At the LDA level, Mg2Nb2O7 in C2/m, no. 12 shows a unit cell volume (Z = 2) of 291.1 Å³ and a volume per atom of 13.23 Å³.
At the MACE-MPA-0 (machine-learned potential) level, Rh4TiV3 in I4/mmm, no. 139 shows a unit cell volume (Z = 2) of 224.2 Å³.
At the PBEsol level, Cd2SSnTe2 in C2/m, no. 12 shows a unit cell volume of 621.9 Å³ and a number of formula units Z of 4.
At the rev-vdW-DF2 level, BrFGa in P-1, no. 2 shows a unit cell volume (6 atoms) of 130.1 Å³ and a volume per atom of 21.68 Å³.
At the r²SCAN level, AlGa2Hf6N3 in C2/m, no. 12 shows a unit cell volume (24 atoms) of 371.3 Å³ and a volume per atom of 15.47 Å³.
At the r²SCANh level, Li16MnS32Tl15Zn16 in P1, no. 1 shows a unit cell volume (80 atoms) of 1678 Å³.
According to PBEsol, Cd2PbSe4Zn in Pm, no. 6 has a unit cell volume (8 atoms) of 228.4 Å³.
At the PBEsol level, AgGeHgNaSSe3 in P1, no. 1 shows a unit cell volume (8 atoms) of 206.6 Å³.
According to LDA, BrF4Na5 in I4/m, no. 87 has a unit cell volume of 286.6 Å³ and a number of atoms in the cell of 20.
At the PET-MAD-S 1.6 (machine-learned potential) level, RbSnAlF6 in P1 (remark: doubtful) shows a unit cell volume of 140.0 Å³ and a number of atoms in the cell of 9.
According to PBE, rock-salt muriate of potash has a unit cell volume of 259.7 Å³ and a number of atoms in the cell of 8.
At the rev-vdW-DF2 level, C5Nb4Si in R3m, no. 160 shows a unit cell volume (hexagonal axes, 30 atoms) of 375.6 Å³.